{"compound": "IrNb4Se10", "space_group": "P-1", "method": "r2SCAN+rVV10", "E_hull [meV atom⁻¹]": 70, "energy of cohesion [eV per atom]": 4.95, "electronic DOS g(EF) [per eV per atom]": 0.36, "γ_band [mJ/(mol K²)]": 12.6, "volumetric mass density [g/cm3]": 6.64, "spin-orbit-corrected formation energy per atom [eV per atom]": -0.836}
{"compound": "Al8 Ir1 Y2", "space_group": "P4/mmm", "method": "DFT (r2SCAN)", "E_hull [meV atom⁻¹]": 25, "energy of cohesion [eV per atom]": 4.61, "electronic DOS g(EF) [per eV per atom]": 0.26, "γ_band [mJ/(mol K²)]": 6.8, "volumetric mass density [g/cm3]": 4.79, "spin-orbit-corrected formation energy per atom [eV per atom]": -0.599}
{"compound": "As1 Ca1 In2", "space_group": "Amm2", "method": "r2SCAN+rVV10", "E_hull [meV atom⁻¹]": 113, "energy of cohesion [eV per atom]": 3.24, "electronic DOS g(EF) [per eV per atom]": 0.35, "γ_band [mJ/(mol K²)]": 3.28, "volumetric mass density [g/cm3]": 5.56}
{"compound": "C1 Cr2 Ge2 Y2", "space_group": "C2/m", "method": "DFT (r2SCAN)", "E_hull [meV atom⁻¹]": 0.0, "energy of cohesion [eV per atom]": 4.97, "electronic DOS g(EF) [per eV per atom]": 0.30, "γ_band [mJ/(mol K²)]": 4.90, "volumetric mass density [g/cm3]": 6.00}
{"compound": "RbBeTiTe3", "space_group": "P21/m", "method": "r2SCAN+rVV10", "E_hull [meV atom⁻¹]": 24, "energy of cohesion [eV per atom]": 3.70, "electronic DOS g(EF) [per eV per atom]": 0.10, "γ_band [mJ/(mol K²)]": 1.44, "volumetric mass density [g/cm3]": 4.82, "spin-orbit-corrected formation energy per atom [eV per atom]": -0.831}
{"compound": "Pd2Se3S", "space_group": "C2/m", "method": "r2SCAN+rVV10", "E_hull [meV atom⁻¹]": 29, "energy of cohesion [eV per atom]": 3.64, "electronic DOS g(EF) [per eV per atom]": 0.38, "γ_band [mJ/(mol K²)]": 5.34, "volumetric mass density [g/cm3]": 6.92}
{"compound": "Hf2 Mn1 Rh1", "space_group": "P4/mmm", "method": "DFT (r2SCAN)", "E_hull [meV atom⁻¹]": 4, "energy of cohesion [eV per atom]": 5.89, "electronic DOS g(EF) [per eV per atom]": 0.21, "γ_band [mJ/(mol K²)]": 1.92, "volumetric mass density [g/cm3]": 13.14, "spin-orbit-corrected formation energy per atom [eV per atom]": -0.554}
{"compound": "Fe4CoPtSi2", "space_group": "P-4m2", "method": "DFT (r2SCAN)", "E_hull [meV atom⁻¹]": 37, "energy of cohesion [eV per atom]": 5.13, "electronic DOS g(EF) [per eV per atom]": 0.21, "γ_band [mJ/(mol K²)]": 3.92, "volumetric mass density [g/cm3]": 9.44, "spin-orbit-corrected formation energy per atom [eV per atom]": -0.325}
{"compound": "Al3 Mn1 Ni4", "space_group": "R-3m", "method": "DFT (r2SCAN)", "E_hull [meV atom⁻¹]": 10, "energy of cohesion [eV per atom]": 4.66, "electronic DOS g(EF) [per eV per atom]": 0.55, "γ_band [mJ/(mol K²)]": 10.40, "volumetric mass density [g/cm3]": 6.49}
{"compound": "La5Ga3", "space_group": "I4/mcm", "method": "DFT (r2SCAN)", "E_hull [meV atom⁻¹]": 27, "energy of cohesion [eV per atom]": 4.05, "electronic DOS g(EF) [per eV per atom]": 0.82, "γ_band [mJ/(mol K²)]": 15.44, "volumetric mass density [g/cm3]": 6.31}
{"compound": "In12 La4 Pt1", "space_group": "Im-3m", "method": "DFT (r2SCAN)", "E_hull [meV atom⁻¹]": 3, "energy of cohesion [eV per atom]": 3.60, "electronic DOS g(EF) [per eV per atom]": 0.24, "γ_band [mJ/(mol K²)]": 9.5, "volumetric mass density [g/cm3]": 8.01, "spin-orbit-corrected formation energy per atom [eV per atom]": -0.649}
{"compound": "CuAsSe", "space_group": "P-3m1", "experiment": "CuAsSe (Pbcn): density 5.5 g/cm³ (single crystal, measured density)", "method": "DFT (r2SCAN)", "E_hull [meV atom⁻¹]": 65, "energy of cohesion [eV per atom]": 3.21, "electronic DOS g(EF) [per eV per atom]": 0.28, "γ_band [mJ/(mol K²)]": 1.95, "volumetric mass density [g/cm3]": 5.61}
{"compound": "Ag6 Zn1", "space_group": "R-3m", "method": "DFT (r2SCAN)", "E_hull [meV atom⁻¹]": 39, "energy of cohesion [eV per atom]": 2.65, "electronic DOS g(EF) [per eV per atom]": 0.27, "γ_band [mJ/(mol K²)]": 4.48, "volumetric mass density [g/cm3]": 10}
{"compound": "La2 Pt4 Sc1 Zn3", "space_group": "P-4m2", "method": "DFT (r2SCAN)", "E_hull [meV atom⁻¹]": 71, "energy of cohesion [eV per atom]": 4.85, "electronic DOS g(EF) [per eV per atom]": 0.49, "γ_band [mJ/(mol K²)]": 11.5, "volumetric mass density [g/cm3]": 10.85, "spin-orbit-corrected formation energy per atom [eV per atom]": -0.932}
{"compound": "Au1 Ga12 Y4", "space_group": "Im-3m", "method": "DFT (r2SCAN)", "E_hull [meV atom⁻¹]": 10, "energy of cohesion [eV per atom]": 3.76, "electronic DOS g(EF) [per eV per atom]": 0.30, "γ_band [mJ/(mol K²)]": 12.2, "volumetric mass density [g/cm3]": 7.19, "spin-orbit-corrected formation energy per atom [eV per atom]": -0.590}
{"compound": "Co1 Ta1 Zn2", "space_group": "P4mm", "method": "DFT (r2SCAN)", "E_hull [meV atom⁻¹]": 110, "energy of cohesion [eV per atom]": 3.97, "electronic DOS g(EF) [per eV per atom]": 0.48, "γ_band [mJ/(mol K²)]": 4.52, "volumetric mass density [g/cm3]": 10.95, "spin-orbit-corrected formation energy per atom [eV per atom]": -0.064}